Calculated properties

USn (space group R-3m), +2.4% uniaxial strain along [0001]
functional: LDA
D(E) averaged from about 0.2 eV below to about 0.2 eV above EF: 2.442 states/eV per atom
mean carrier speed at the Fermi energy: 2.352 10⁵ m/s
spin polarization near the Fermi level: 36.89 %
maximum atom-resolved spin moment: 1.614 μB
uniaxial stress (+ tensile, − compressive): 4.349 GPa

MgCd3S3Se (space group Pmmm), -0.75% biaxial strain parallel to (100)
functional: PBEsol
D(E) averaged from about 0.2 eV below to about 0.2 eV above EF: 0.117 states/eV per atom
E(ε) − E(0): 1.144 meV atom⁻¹
mean in-plane stress σ∥ (positive = tensile): -1.065 GPa

MoPt2Ni (space group P4/mmm)
functional: r2SCAN
D(E) averaged from about 0.2 eV below to about 0.2 eV above EF: 0.750 states/eV per atom
mean carrier speed at the Fermi energy: 3.406 10⁵ m/s
spin polarization near the Fermi level: 64.97 %
maximum atom-resolved spin moment: 1.480 μB

IrAl3 (space group Cmcm), (001) surface, 12.7 Å thick layer
functional: MS-B86bl
D(E) averaged from about 0.2 eV below to about 0.2 eV above EF: 0.372 states/eV per atom

CaYPt2 (space group P4/mmm), (110) surface, 9.8 Å thick layer
functional: r2SCAN
D(E) averaged from about 0.2 eV below to about 0.2 eV above EF: 0.499 states/eV per atom

TaMoNiAl (space group F-43m)
functional: r2SCAN
D(E) averaged from about 0.2 eV below to about 0.2 eV above EF: 0.343 states/eV per atom
mean carrier speed at the Fermi energy: 2.244 10⁵ m/s
polycrystalline shear modulus in the Voigt-Reuss-Hill approximation: 79.21 GPa
Young's modulus (Voigt–Reuss–Hill average): 209.5 GPa
single-crystal elastic constant C11: 301.3 GPa
single-crystal elastic constant C12: 144.0 GPa

TiAl7 (space group P2/m)
functional: HSE06
remark: doubtful
D(E) averaged from about 0.2 eV below to about 0.2 eV above EF: 0.412 states/eV per atom

SrAu2Zn (space group R-3m), on the lattice of SrRh2Zn
functional: vdW-DF-cx
D(E) averaged from about 0.2 eV below to about 0.2 eV above EF: 0.388 states/eV per atom
mean carrier speed at the Fermi energy: 7.917 10⁵ m/s

Ni2AuAgIn2 (space group Amm2)
functional: BEEF-vdW
D(E) averaged from about 0.2 eV below to about 0.2 eV above EF: 0.474 states/eV per atom

WAl2Cu (space group P4/mmm)
functional: HSE06
D(E) averaged from about 0.2 eV below to about 0.2 eV above EF: 0.432 states/eV per atom
mean carrier speed at the Fermi energy: 6.794 10⁵ m/s

cubic BaMoO3, +2.4% biaxial strain parallel to (001)
functional: PBEsol
D(E) averaged from about 0.2 eV below to about 0.2 eV above EF: 0.391 states/eV per atom
mean in-plane stress σ∥ (positive = tensile): 8.135 GPa

TaRuGe (space group P-6m2), (11-20) surface, 6.4 Å thick layer
functional: r2SCAN+rVV10
D(E) averaged from about 0.2 eV below to about 0.2 eV above EF: 0.837 states/eV per atom

Y2Sb (space group P4/nmm), (100) surface, 6.6 Å thick layer
functional: r2SCAN+SOC
D(E) averaged from about 0.2 eV below to about 0.2 eV above EF: 1.089 states/eV per atom

TaSe2 (space group Fmm2)
functional: r2SCAN+D3(BJ)
D(E) averaged from about 0.2 eV below to about 0.2 eV above EF: 0.768 states/eV per atom
mean carrier speed at the Fermi energy: 2.731 10⁵ m/s

CoPd4Sn5 (space group P4/mmm)
functional: PBEsol
D(E) averaged from about 0.2 eV below to about 0.2 eV above EF: 0.580 states/eV per atom

WPtAu (space group P4/nmm), (110) surface, 9.8 Å film
functional: PBEsol
D(E) averaged from about 0.2 eV below to about 0.2 eV above EF: 0.652 states/eV per atom

CoSi (cobalt monosilicide) (space group Pnma)
functional: optB86b-vdW
D(E) averaged from about 0.2 eV below to about 0.2 eV above EF: 0.592 states/eV per atom

Zr4NbCN4 (space group R3m), +2.4% biaxial strain in the (0001) plane
functional: r2SCAN
remark: doubtful: the k-mesh, or the interpolation on it, may be too coarse
D(E) averaged from about 0.2 eV below to about 0.2 eV above EF: 0.328 states/eV per atom

CaZn2AlSi (space group Imm2)
functional: PBEsol
D(E) averaged from about 0.2 eV below to about 0.2 eV above EF: 0.200 states/eV per atom
polycrystalline shear modulus in the Voigt-Reuss-Hill approximation: 55.33 GPa
Young's modulus (Voigt–Reuss–Hill average): 132.8 GPa
Hill-averaged Poisson ratio: 0.201
longitudinal acoustic velocity (polycrystalline average): 5.933 km/s
polycrystalline shear wave velocity: 3.631 km/s

Li7Ni2 (space group P-31m)
functional: HSE06
D(E) averaged from about 0.2 eV below to about 0.2 eV above EF: 0.364 states/eV per atom

B2 ruthenium monoaluminide (space group Pm-3m), +0.8% biaxial strain parallel to (110)
functional: r2SCAN
D(E) averaged from about 0.2 eV below to about 0.2 eV above EF: 0.760 states/eV per atom
mean carrier speed at the Fermi energy: 5.784 10⁵ m/s
E(ε) − E(0): 2.271 meV atom⁻¹
mean in-plane stress σ∥ (positive = tensile): 3.336 GPa

CrP (chromium(III) phosphide) (space group I4_1md), at the lattice parameters of VP
functional: HSEsol
D(E) averaged from about 0.2 eV below to about 0.2 eV above EF: 0.313 states/eV per atom
spin polarization near the Fermi level: -28.80 %
maximum atom-resolved spin moment: 1.589 μB

Ni4Pd3 (space group I4/mmm), on the lattice of Ni4Ag3
functional: BEEF-vdW
D(E) averaged from about 0.2 eV below to about 0.2 eV above EF: 1.454 states/eV per atom
spin polarization near the Fermi level: -73.67 %
maximum atom-resolved spin moment: 0.798 μB

BaAu2GaAl (space group I-4m2), (100) surface, 8.9 Å thick layer
functional: WC
D(E) averaged from about 0.2 eV below to about 0.2 eV above EF: 0.686 states/eV per atom

VNbWC3 (space group I4mm), +1.5% uniaxial strain along [100], other dimensions held
functional: r2SCAN+SOC
D(E) averaged from about 0.2 eV below to about 0.2 eV above EF: 0.467 states/eV per atom
E(ε) − E(0): 4.142 meV atom⁻¹
uniaxial stress (+ tensile, − compressive): 8.520 GPa

ScTaP2 (space group P4/mmm), at the lattice parameters of ScZrP2
functional: OFR2
D(E) averaged from about 0.2 eV below to about 0.2 eV above EF: 0.552 states/eV per atom
mean carrier speed at the Fermi energy: 6.255 10⁵ m/s

MnCo2Al (space group Fm-3m)
functional: WC
D(E) averaged from about 0.2 eV below to about 0.2 eV above EF: 0.533 states/eV per atom
mean carrier speed at the Fermi energy: 1.646 10⁵ m/s
spin polarization near the Fermi level: 83.54 %
maximum atom-resolved spin moment: 2.574 μB

CuPd2In (space group Fm-3m), at the lattice parameters of HfPd2In
functional: optB88-vdW
D(E) averaged from about 0.2 eV below to about 0.2 eV above EF: 0.446 states/eV per atom
mean carrier speed at the Fermi energy: 7.747 10⁵ m/s

WRu2Pt (space group P4/mmm)
functional: PBEsol
D(E) averaged from about 0.2 eV below to about 0.2 eV above EF: 0.482 states/eV per atom
mean carrier speed at the Fermi energy: 5.415 10⁵ m/s
polycrystalline shear modulus in the Voigt-Reuss-Hill approximation: 210.4 GPa
Young's modulus (Voigt–Reuss–Hill average): 523.3 GPa
single-crystal elastic constant C11: 563.0 GPa
single-crystal elastic constant C12: 205.1 GPa

Ag5Cu3 (space group I4mm)
functional: vdW-DF-cx
D(E) averaged from about 0.2 eV below to about 0.2 eV above EF: 0.259 states/eV per atom

Sc2InN (space group P6_3/mmc), (10-10) surface, 5.6 Å thick layer
functional: HSE06
D(E) averaged from about 0.2 eV below to about 0.2 eV above EF: 0.558 states/eV per atom

TlGeTe3 (space group P21/m), at 2 GPa
functional: LAK
remark: doubtful: the cells may differ in a second way, such as a distortion that only some of them made, so their differences needn't come from the stated change
D(E) averaged from about 0.2 eV below to about 0.2 eV above EF: 0.334 states/eV per atom